At the DFT (r2SCAN) level, In₂ZnAu₂ (Pmmn) shows an energy above the convex hull of 55 meV per atom, a cohesive energy per atom of 2.85 eV atom⁻¹, an electronic density of states at the Fermi level N(E_F) of 0.27 per eV per atom, a bare Sommerfeld coefficient of 3.25 mJ/(mol K²), a mass per unit volume of 11.2 g cm⁻³ and a ΔH_f (incl. SOC) of -0.237 eV atom⁻¹.
According to DFT (r2SCAN), PtPd₂Mg₈ (C2/m) has an energy above the convex hull of 34 meV per atom, a cohesive energy per atom of 3.00 eV atom⁻¹, an electronic density of states at the Fermi level N(E_F) of 0.32 per eV per atom, a bare Sommerfeld coefficient of 8.2 mJ/(mol K²), a mass per unit volume of 4.92 g cm⁻³ and a ΔH_f (incl. SOC) of -0.481 eV atom⁻¹.
At the DFT (r2SCAN) level, Zn₃Ni₄Zr (Pmma) shows an energy above the convex hull of 51 meV per atom, a cohesive energy per atom of 3.89 eV atom⁻¹, an electronic density of states at the Fermi level N(E_F) of 0.34 per eV per atom, a bare Sommerfeld coefficient of 6.48 mJ/(mol K²) and a mass per unit volume of 8.50 g cm⁻³.
According to DFT (r2SCAN), Pd₆S (P3̄1c) has an energy above the convex hull of 4 meV per atom, a cohesive energy per atom of 4.09 eV atom⁻¹, an electronic density of states at the Fermi level N(E_F) of 0.57 per eV per atom, a bare Sommerfeld coefficient of 9.45 mJ/(mol K²) and a mass per unit volume of 10.38 g cm⁻³.